Computed values

formula & space group & method & highest direction-averaged electron power factor (PF), modelled by a fit to full matrix elements [μW/(cm K²)] \\
\hline
InGeSe$_3$ & #162 & a model fitted to full electron-phonon transport (PBEsol, on bands fitted to HSE06's) & 5.7 \\